Calculated properties

At the mBEEF level, cubic FeZn12 [Im-3, #204] (remark: another spin order may be lower) shows a net magnetic moment per formula unit of 2.58 μB. At the PBEsol level, brunogeierite (GeFe2O4) (remark: other calculations of this phase find no net moment) shows a net magnetic moment per formula unit of 8.02 μB.